Task: estimate the DFT (r2SCAN) result for ordered YIn1.5Ga1.5 [Pmmm] (remark: metallic, and in good metals electrons carry most of the heat).
Answer: bulk over shear modulus 2.01, longitudinal sound speed 3.99 km/s, transverse sound speed 2.19 km/s, mean sound speed 2.44 km/s, Debye temperature 259 K and minimum lattice thermal conductivity 0.59 W/(m K)

Q: What does DFT (r2SCAN) give for Au5 Bi1 Pd4 [C2/m]?
A: The formation energy is -0.1 eV per atom.

Q: What does hybrid DFT (HSE06) give for Ba3 Ga4 Si2 [C2/m]?
A: The calculated band gap is 0.0 eV.

Task: estimate the PBEsol+SOC result for Ga1 Mn1 Ni1 Rh1 [Pmmm].
Answer: net magnetic moment 1.1 μB per atom

Q: What does DFT (r2SCAN) give for C1 Hf1 N1 Zr1 [P4/mmm]?
A: The density of states within about 0.2 eV of the Fermi level is 0.222 states/eV per atom, the mean Fermi velocity is 9.081 10⁵ m/s, the shear modulus (Hill average) is 197.8 GPa, the Young's modulus (Hill average) is 473.6 GPa, the elastic constant C11 is 514.1 GPa and the elastic constant C12 is 149.3 GPa.

Task: estimate the PBE0 result for a neutral V_Ga center (site 1 of 8) in ordered GaSe0.375S0.625 [P1] (32-atom supercell) (remark: doubtful).
Answer: net spin moment of the cell 1 μB

Q: What does DFT-PBEsol give for AuGeSb [P213]?
A: The bulk modulus is 92 GPa.

Q: What does DFT (r2SCAN) give for Hf1 Sb1 Zr1 [Pnma]?
A: The reflectance (450 nm) is 46 %, the reflectance (550 nm) is 47 %, the reflectance (633 nm) is 49 % and the reflectance (650 nm) is 49 %.

Task: estimate the r2SCAN+U result for F12 Fr2 Li1 Mn3 [R-3].
Answer: sizes of spin moments (with spin-orbit coupling, Mn) 3.27 μB and net spin moment (with spin-orbit coupling) 12.00 μB per formula unit

Q: What does DFT (r2SCAN) give for ordered Ba0.8Ca0.2Zn [P4/mmm]?
A: The resistivity times mean free path along worst axis is 32.5 ×10⁻¹⁶ Ω m².

Task: estimate the r2SCAN+rVV10 result for In2AsN [P21].
Answer: calculated band gap 0.0 eV

Q: What does hybrid DFT (HSE06) give for the (201) surface of Cs2PdH4 [P42/mnm] (ending in H over half a plane of Cs, H and Pd, from the bulk band edges)?
A: The surface electron affinity is 0.9 eV.

Q: What does DFT (r2SCAN) give for CePt2In [P63/mmc]?
A: The formation energy is -1.0 eV per atom.

Task: estimate the HSEsol result for Cr2(SO4)3 [R-3].
Answer: calculated least direct gap 4.86 eV

Task: estimate the DFT (r2SCAN) result for As1 Cu1 O4 [C2/c].
Answer: hole mass (along b) 3.0 m_e, hole mass (at 19° from a) 3.4 m_e and hole mass (at 19° from the normal to the ab plane) 11 m_e

Q: What does perturbation theory (r2SCAN) give for Zn3MoN4 [Pmn21]?
A: The electronic permittivity, as AMSET was given it is 7.0.

Q: What does DFT (r2SCAN) give for K3 Nb2 O9 Os1 [Cmcm]?
A: The volume is 12 Å³ per atom.

Q: What does DFT (r2SCAN) give for B1 Fe2 Si2 Y2 [C2/m]?
A: The net magnetic moment is 0.0 μB per atom.

Task: estimate the r2SCAN+rVV10 shifted to the HSE06 gap result for C13H16N2O3Pd [P-1].
Answer: refractive index at 589 nm (at 40° from a) 1.63, refractive index at 589 nm (at 21° from c) 1.86 and refractive index at 589 nm (at 29° from b) 2.01

Q: What does DFT (r2SCAN) give for Pd3 Sb4 Zr3 [I-43d] (remark: without LO-TO splitting)?
A: The highest zone-center phonon frequency is 234 cm⁻¹.

Q: What does DFT-PBEsol give for At3 P1 [R-3] (remark: doubtful: it includes the strain energy of another functional's geometry)?
A: The formation energy is -0.2 eV per atom.

Q: What does r2SCAN+SOC give for Al2 Cu2 In1 Sc2 Sn1 [Cmmm]?
A: The density of states within about 0.2 eV of the Fermi level is 0.428 states/eV per atom.

Q: What does DFT (r2SCAN) give for Rb2Na2CmO4 [C2/m]?
A: The hole mass (along b) is 2.3 m_e.

Task: estimate the r2SCAN+rVV10 result for K2SnS4 [C2/m].
Answer: calculated band gap 2.1 eV